{"compound": "monoclinic O9Sb4Zn", "space_group": "P2/c, no. 13", "method": "r2SCAN, quasi-harmonic to first order, at constant pressure, with the electrons' part, if any", "r2SCAN isobaric heat capacity at 300 K [J/(mol K)]": 272}
{"compound": "tetragonal Co4PbSc5", "space_group": "P4/mmm, no. 123", "method": "PBEsol+DMFT", "Sommerfeld coefficient γ [mJ/(mol K²)]": 19.55}
{"compound": "cubic ordered In0.875Al0.125", "space_group": "Fm-3m, no. 225", "method": "DFT (r2SCAN)", "E_coh per atom [eV per atom]": 2.48, "density of states at the Fermi energy [per eV per atom]": 0.49, "γ_bare [mJ/(mol K²)]": 1.16, "crystallographic density D_x [g cm⁻³]": 6.87}
{"compound": "hexagonal Ho5P12Ru19", "space_group": "P-62m, no. 189", "method": "DFT (r2SCAN)", "E_above_hull [meV per atom]": 0.0, "density of states at the Fermi energy [per eV per atom]": 0.41, "γ_bare [mJ/(mol K²)]": 35.3, "crystallographic density D_x [g cm⁻³]": 9.79}
{"compound": "rhombohedral Cl6Cs4Pb", "space_group": "R-3c, no. 167", "method": "r2SCAN+rVV10", "Cv (T = 50 K) [J/(mol K)]": 163, "Cv (T = 100 K) [J/(mol K)]": 233, "Cv (T = 200 K) [J/(mol K)]": 263, "Cv (T = 298 K) [J/(mol K)]": 268, "Cv (T = 600 K) [J/(mol K)]": 273, "Cv (T = 1000 K) [J/(mol K)]": 274}
{"compound": "orthorhombic InLa3Mg2", "space_group": "Cmmm, no. 65", "method": "DFT (r2SCAN)", "E_above_hull [meV per atom]": 19, "E_coh per atom [eV per atom]": 3.24, "density of states at the Fermi energy [per eV per atom]": 1.04, "γ_bare [mJ/(mol K²)]": 14.76, "crystallographic density D_x [g cm⁻³]": 5.12}
{"compound": "rhombohedral ordered VSe1.5Te0.5", "space_group": "R3m, no. 160", "system": "at the lattice parameters of Mo2Se3Te", "method": "PBEsol+DMFT", "Sommerfeld coefficient γ [mJ/(mol K²)]": 19.482}
{"compound": "monoclinic Co(C10H8N2)(C2O4)", "space_group": "C2, no. 5", "method": "r2SCAN+rVV10", "Cv (T = 50 K) [J/(mol K)]": 57, "Cv (T = 100 K) [J/(mol K)]": 113, "Cv (T = 200 K) [J/(mol K)]": 197, "Cv (T = 298 K) [J/(mol K)]": 270, "Cv (T = 600 K) [J/(mol K)]": 437, "Cv (T = 1000 K) [J/(mol K)]": 543}
{"compound": "trigonal Ba3LaO9Sb2", "space_group": "P-3m1, no. 164", "method": "DFT (r2SCAN)", "E_above_hull [meV per atom]": 70, "E_coh per atom [eV per atom]": 5.31, "density of states at the Fermi energy [per eV per atom]": 0.09, "γ_bare [mJ/(mol K²)]": 3.3, "crystallographic density D_x [g cm⁻³]": 6.50, "formation energy per atom including spin-orbit coupling [eV per atom]": -2.590}
{"compound": "tetragonal In2SnZn", "space_group": "P4/mmm, no. 123", "method": "DFT (r2SCAN)", "E_above_hull [meV per atom]": 141, "E_coh per atom [eV per atom]": 2.25, "density of states at the Fermi energy [per eV per atom]": 0.45, "γ_bare [mJ/(mol K²)]": 4.20, "crystallographic density D_x [g cm⁻³]": 7.28, "formation energy per atom including spin-orbit coupling [eV per atom]": 0.134}
{"compound": "monoclinic Cl7Co2Cs2", "space_group": "C2/m, no. 12", "method": "r2SCAN+U+rVV10", "E_above_hull [meV per atom]": 135, "density of states at the Fermi energy [per eV per atom]": 0.56, "γ_bare [mJ/(mol K²)]": 14.5, "crystallographic density D_x [g cm⁻³]": 3.13}
{"compound": "orthorhombic B4Ca2Co4NO", "space_group": "Cmmm, no. 65", "system": "+2.4% uniaxial strain parallel to [100]", "method": "PBEsol+DMFT", "Sommerfeld coefficient γ [mJ/(mol K²)]": 24.86}